First-principles data

SnCr2Se5 [C2/m] by r2SCAN+rVV10 => unit cell volume 1445 Å³, number of atoms in the cell 64
PuNa3Br6 [R3] by r2SCAN+U => unit cell volume (hexagonal axes, Z = 3) 953.4 Å³
SnZrBa2O6 [Fm-3m] by DFT-PBEsol => volume of the conventional unit cell 572.0 Å³, number of atoms in the cell 40, volume per atom 14.30 Å³
iron(II) sulfate [Pnma] by DFT-PBEsol => cell volume V 280.3 Å³, number of formula units Z 4
1T-hafnium diselenide by PBE+rVV10L => volume of the conventional unit cell (Z = 1) 76.19 Å³, volume per atom 25.40 Å³
ZnPbSSe [P3m1] by PBE+D3(BJ) => unit cell volume 201.9 Å³, number of atoms in the cell 8
Zn6La2Ge3 [P-62m] by MACE-MPA-0 (machine-learned potential) => unit cell volume (11 atoms) 216.2 Å³
PbLi2GeTeS2Se [Cm] by DFT-PBEsol => cell volume 361.4 Å³, number of formula units Z 2